Computed values

- TaWSi4 in Cmmm, orthorhombic: PBE cell volume (Z = 2) 170.2 Å³
- BiGe2SbSe5 in P3m1, trigonal: rev-vdW-DF2 conventional cell volume (9 atoms) 230.4 Å³
- MgPdHg2Bi2 in F222, orthorhombic: PBE cell volume V (Z = 4) 586.3 Å³, volume per atom 24.43 Å³
- TaSiC2 in P6_3mc, hexagonal: PET-OMAD-S (machine-learned potential) unit cell volume (8 atoms) 97.69 Å³, volume per atom 12.21 Å³
- Np2Ru2Sn in P4/mbm, tetragonal: PBE volume of the unit cell 201.6 Å³, number of atoms in the cell 10, volume per atom 20.16 Å³
- rock-salt CdS in Fm-3m: HSE06 volume of the conventional unit cell 162.2 Å³, number of atoms in the cell 8
- calcium monoaluminate in P2_1, monoclinic: r2SCAN unit cell volume (Z = 4) 356.7 Å³, volume per atom 12.74 Å³
- Ti3Ru2O11 in P-1: r2SCAN cell volume V 343.0 Å³, number of atoms in the cell 32
- Si5C4Ge in R3m, rhombohedral: PBEsol volume of the unit cell (hexagonal axes) 359.1 Å³, number of formula units Z 3
- B2 HfRu in Pm-3m, cubic: r2SCAN cell volume 33.58 Å³, number of formula units Z 1
- CsNaTc2O8 in R-3m, rhombohedral: r2SCAN unit cell volume (hexagonal axes) 636.8 Å³, number of formula units Z 3
- YGe in P2_1/m, monoclinic: HSE12 volume of the conventional unit cell (Z = 2) 90.25 Å³